Calculated properties

At the r2SCAN+rVV10 level, La8As3PSe4 in R-3m shows a permittivity at 633 nm (ε1) of 5.3 and a permittivity at 633 nm (ε2) of 1.1.
According to r2SCAN meta-GGA, CuSi3P4 in Fmm2 has a permittivity at 633 nm (ε1) of 11 and a permittivity at 633 nm (ε2) of 2.8.
At the r2SCAN+rVV10 level, Ba5Au2N2 in C2/m shows a permittivity at 633 nm (ε1) of 2.4 and a permittivity at 633 nm (ε2) of 8.6.
At the r2SCAN+rVV10 level, AgRh4Te8 in F-43m shows a permittivity at 633 nm (ε1) of 6.3 and a permittivity at 633 nm (ε2) of 15.
According to r2SCAN meta-GGA, La2Ir3PtSb4 in P-4m2 has a permittivity at 633 nm (ε1) of 2.4 and a permittivity at 633 nm (ε2) of 11.
According to r2SCAN meta-GGA, ordered Zr0.25Ti0.75Sb0.5P0.5 in P3m1 has a permittivity at 633 nm (ε1) of 5.0 and a permittivity at 633 nm (ε2) of 16.
According to r2SCAN meta-GGA, La2RhCu3Ge4 in P-4m2 has a permittivity at 633 nm (ε1) of -1.4 and a permittivity at 633 nm (ε2) of 17.
At the r2SCAN meta-GGA level, Ti2VB4 in Immm shows a permittivity at 633 nm (ε1) of 2.2 and a permittivity at 633 nm (ε2) of 20.
At the r2SCAN meta-GGA level, Sc5TaIr6 in Immm shows a permittivity at 633 nm (ε1) of -1.9 and a permittivity at 633 nm (ε2) of 17.
At the r2SCAN+rVV10 level, La4GeTe3 in Cmmm shows a permittivity at 633 nm (ε1) of 4.4 and a permittivity at 633 nm (ε2) of 6.4.
At the r2SCAN meta-GGA level, CaSc2Ni2 in P4/mbm shows a permittivity at 633 nm (ε1) of -0.31 and a permittivity at 633 nm (ε2) of 17.
At the r2SCAN meta-GGA level, BaAgGaGe2 in I-4m2 shows a permittivity at 633 nm (ε1) of 7.3 and a permittivity at 633 nm (ε2) of 19.
According to r2SCAN meta-GGA, BaInGa in P4/nmm has a permittivity at 633 nm (ε1) of -3.1 and a permittivity at 633 nm (ε2) of 33.
According to r2SCAN meta-GGA, LaAg6Si2 in P4/mmm has a permittivity at 633 nm (ε1) of -4.1 and a permittivity at 633 nm (ε2) of 14.
At the r2SCAN meta-GGA level, RbPb2F7 in Cmmm shows a permittivity at 633 nm (ε1) of 0.62 and a permittivity at 633 nm (ε2) of 0.22.
According to r2SCAN meta-GGA, Sc2Re3Al in P6_3/mmc has a permittivity at 633 nm (ε1) of 8.8 and a permittivity at 633 nm (ε2) of 30.